compound; method; remark; Allen-Feldman thermal conductivity (600 K) [W/(m K)]
amorphous Si36Ge8Se56; r2SCAN+rVV10; "a learned potential made the glass; this method failed its lab check; its conductivities tend to be low"; 0.182